At the r²SCAN level, ordered Nb2Co3Si0.5Ge0.5 in P-6m2, #187 shows a volume of the unit cell of 305.7 Å³ and a number of atoms in the cell of 24.
According to r2SCAN-L, Ti2VB6 in P6/mmm has a volume of the unit cell of 74.51 Å³, a number of formula units Z of 1 and a volume per atom of 8.279 Å³.
According to r²SCAN, ordered Rb0.25K0.5Na0.25I in P2/m, #10 has a volume of the unit cell of 348.6 Å³ and a number of atoms in the cell of 8.
According to PET-MAD-S 1.6 (machine-learned potential), AlGa2P2As in P3m1, #156 has a volume of the unit cell of 126.8 Å³ and a number of formula units Z of 1.
At the optB88-vdW level, zinc blende cadmium(II) selenide shows a volume of the unit cell of 237.0 Å³ and a number of atoms in the cell of 8.
According to PBE+D3, rock salt rubidium chloride has a volume of the unit cell (Z = 4) of 301.9 Å³ and a volume per atom of 37.73 Å³.
According to PET-OMAD-S (machine-learned potential), AgAsO3 in C2/m, #12 has a volume of the unit cell of 246.9 Å³ and a number of atoms in the cell of 20.
At the r2SCAN+rVV10 level, CaBaSe2 in P4/nmm, #129 shows a volume of the unit cell of 250.9 Å³, a number of formula units Z of 2 and a volume per atom of 31.36 Å³.
At the GGA-PBEsol level, HfTiO4 in Pmmm shows a volume of the unit cell of 136.5 Å³, a number of atoms in the cell of 12 and a volume per atom of 11.37 Å³.
At the r2SCAN+rVV10 level, PbMgP2 in I-42d, #122 shows a volume of the unit cell of 418.6 Å³ and a number of atoms in the cell of 16.
At the r²SCAN level, Au2Ag2PtPd2 in C2/m, #12 shows a volume of the unit cell of 228.1 Å³, a number of formula units Z of 2 and a volume per atom of 16.29 Å³.
At the GGA-PBEsol level, Al6BSb7 in R3m, #160 shows a volume of the unit cell (hexagonal axes, Z = 3) of 1166 Å³.
At the HSE level, NaV2O4 in C2/c shows a volume of the unit cell (Z = 4) of 330.4 Å³.
According to GGA-PBE, NbTa5C6 in P-6, #174 has a volume of the unit cell (Z = 1) of 147.1 Å³.
At the r²SCAN level, Sc4HfAl5 in P4/mmm shows a volume of the unit cell (10 atoms) of 191.8 Å³.
According to r2SCAN+D4, Zn3Te2I2 in Pmc21, #26 has a volume of the unit cell (Z = 2) of 451.5 Å³ and a volume per atom of 32.25 Å³.
According to r²SCAN, ZrTi2W3N6 in P3m1 has a volume of the unit cell of 123.6 Å³, a number of formula units Z of 1 and a volume per atom of 10.30 Å³.
At the SevenNet-0 (machine-learned potential) level, SnGeSi4O12 in C2, #5 shows a volume of the unit cell of 515.2 Å³ and a number of formula units Z of 2.
At the r²SCAN level, orthorhombic strontium cerium oxide shows a volume of the unit cell of 318.8 Å³, a number of formula units Z of 4 and a volume per atom of 15.94 Å³.
According to r2SCAN+rVV10, CuLaBaTe3 in Pnma, #62 has a volume of the unit cell of 802.6 Å³ and a number of atoms in the cell of 24.
According to rev-vdW-DF2, elemental silicon (Si) has a volume of the unit cell of 162.5 Å³ and a number of atoms in the cell of 8.
According to GGA-PBE, Al16Co7Mn6 in Fm-3m, #225 has a volume of the unit cell (Z = 4) of 1551 Å³ and a volume per atom of 13.37 Å³.
At the r2SCAN+rVV10 level, Li2WO6Te in P31c, #159 shows a volume of the unit cell (20 atoms) of 242.6 Å³ and a volume per atom of 12.13 Å³.
According to SevenNet-0 (machine-learned potential), RuOsLi2F12 in C2, #5 has a volume of the unit cell (Z = 2) of 416.0 Å³.
At the LDA level, TiZrTe4 in P2/m, #10 shows a volume of the unit cell of 157.1 Å³, a number of formula units Z of 1 and a volume per atom of 26.18 Å³.
According to r2SCAN+rVV10, Mo2Nb3IrTe8 in Cm, #8 has a volume of the unit cell of 1405 Å³, a number of atoms in the cell of 56 and a volume per atom of 25.09 Å³.
At the GFN1-xTB (tight binding) level, W3NbS7Se in Pm, #6 shows a volume of the unit cell (Z = 1) of 204.3 Å³.
At the SevenNet-l3i5 (machine-learned potential) level, Ag2CuIn3Sn2 in Pm (remark: doubtful: it relaxed to a cell whose proportions differ from the given one's by over 8%) shows a volume of the unit cell (8 atoms) of 186.2 Å³.
At the MACE-MPA-0 (machine-learned potential) level, FeMoTa2 in Fm-3m, #225 shows a volume of the unit cell of 250.9 Å³ and a number of atoms in the cell of 16.
According to GGA-PBEsol, InNiRh2C in P4/mmm, #123 has a volume of the unit cell (Z = 1) of 63.52 Å³.
According to HSE06+D3(BJ), ordered Hf0.5Zr0.5SeTe in Cm, #8 has a volume of the unit cell (12 atoms) of 311.4 Å³.
According to r²SCAN, V15NiSi8O56 in R3, #146 has a volume of the unit cell (hexagonal axes) of 3247 Å³ and a number of atoms in the cell of 240.